DFT results

YRh3 [Pm-3m] by PBE => unit cell volume (4 atoms) 66.16 Å³
RbInSi2Te6 [P1] by r2SCAN+rVV10 => unit-cell volume 353.7 Å³, number of atoms in the cell 10, volume per atom 35.37 Å³
TiTcGa [I4mm] by r2SCAN => unit-cell volume 88.86 Å³, number of formula units Z 2, volume per atom 14.81 Å³
BaMgCu2P2 [P-3m1] by r2SCAN => unit cell volume (6 atoms) 112.1 Å³
Rb3Cl2Br [P-6m2] by MACE-MPA-0 (machine-learned potential) => cell volume 232.2 Å³, number of formula units Z 1
PtFeNi6 [Fm-3m] by EAM (force field) => cell volume (Z = 4) 354.2 Å³
Mg4RhPt3 [I4/mmm] by r2SCAN => unit cell volume 242.4 Å³, number of formula units Z 2
Sc3AgZn2 [P-3m1] by PBEsol => volume of the conventional unit cell 111.1 Å³, number of formula units Z 1, volume per atom 18.51 Å³
β-Na3SbS4 by MACE-MPA-0+D3(BJ) (machine-learned potential) => conventional cell volume (Z = 2) 355.4 Å³
rocksalt NaCl [Fm-3m] by r2SCAN => cell volume 174.1 Å³, number of atoms in the cell 8
LiGaS2 [I-42d] by LDA => volume of the unit cell (Z = 4) 309.1 Å³
Ga4AsP3 [Amm2] by PBEsol => conventional cell volume 350.0 Å³, number of formula units Z 2, volume per atom 21.88 Å³
BaMgAsH [P4/nmm] by PBEsol+D3 => cell volume V (8 atoms) 173.6 Å³, volume per atom 21.70 Å³
Na4SrSeI4 [I-4] by r2SCAN => conventional cell volume (80 atoms) 2666 Å³
Fr2RaI4 [C2/m] by r2SCAN+rVV10 => volume of the conventional unit cell (Z = 2) 744.5 Å³
La4Fe3O12 [R-3] by r2SCAN => unit cell volume (hexagonal axes, 57 atoms) 672.0 Å³
Mg6Zn2PN [P4/mmm] by PBE => unit cell volume 196.4 Å³, number of formula units Z 1
GaAl2N3 [Cc] by MS1 => cell volume V 258.3 Å³, number of atoms in the cell 24, volume per atom 10.76 Å³
AuScS2 [R-3m] by r2SCAN+rVV10 => cell volume (hexagonal axes) 268.3 Å³, number of formula units Z 3
MgCu2-type SrAl2 [Fd-3m] by LDA => volume of the unit cell 530.4 Å³, number of atoms in the cell 24
Ba3Sr9Bi4Br12 [Pmmm] by HSE06 => volume of the conventional unit cell 1144 Å³, number of formula units Z 1
Co2AgCu [R-3m] by PBEsol => unit cell volume (hexagonal axes, 12 atoms) 148.6 Å³
ZrNi2Ir [P4/mmm] by r2SCAN => cell volume (Z = 1) 55.28 Å³
Sc2Bi2Se3 [R-3m] by rev-vdW-DF2 => unit cell volume (hexagonal axes, 21 atoms) 592.6 Å³
MgZnS2 [Pm] by PBEsol => unit cell volume 83.37 Å³, number of formula units Z 1
YRu2Zn3 [P6/mmm] by PBEsol => unit cell volume (6 atoms) 96.35 Å³
CuNb2PS2 [P-6m2] by r2SCAN => cell volume (12 atoms) 195.0 Å³
KEuSnF6 [P-6] by r2SCAN+rVV10 => cell volume 127.0 Å³, number of formula units Z 1
B1-MoN by HSE06 => volume of the conventional unit cell 78.75 Å³, number of formula units Z 4
VP4 [C2/c] by r2SCAN => unit-cell volume 314.0 Å³, number of formula units Z 4
Ti2Te3 [Pbcn] by r2SCAN+rVV10 => volume of the unit cell (20 atoms) 511.4 Å³
Na2BaP2 [I4/mmm] by PBEsol => unit cell volume 243.0 Å³, number of formula units Z 2